Computed values

Formula & Symmetry & Theory & Result \\
\hline
BaMn₂Sn₂ & I4/mmm & r2SCAN+rVV10 & unit-cell volume 261.1 Å³; number of atoms in the cell 10; volume per atom 26.11 Å³ \\
tetragonal MoGe₂ & - & WC & unit-cell volume (Z = 2) 90.79 Å³; volume per atom 15.13 Å³ \\
2H-CuInO₂ & - & MACE-MPA-0 (machine-learned potential) & unit-cell volume (8 atoms) 115.2 Å³ \\
KAgNi₂F₆ & Fm3̄m & DFT-PBE & unit-cell volume 524.0 Å³; number of formula units Z 4 \\
Tl₂TeBr₆ & P4/mnc & DFT-PBEsol & unit-cell volume 575.5 Å³; number of formula units Z 2 \\
epsilon-Cu3Sn & Pmmn & PET-OMAD-S (machine-learned potential) & unit-cell volume 110.3 Å³; number of formula units Z 2 \\
Cs₁₆Ag₈YSc₇Br₄₈ & Fm3̄m & HSEsol & unit-cell volume (Z = 4) 10430 Å³; volume per atom 32.60 Å³ \\
I₄Br₃F & Imm2 & PET-MAD-S 1.6+D3(BJ) (machine-learned potential) & unit-cell volume 574.4 Å³; number of atoms in the cell 16 \\